DFT results

## Hf3ZnN [Cmcm], point defect Mg_i
r²SCAN results
remark: with one Zn atom pushed out of its site, with the framework broken
binding energy of one added Mg atom: -4.17 eV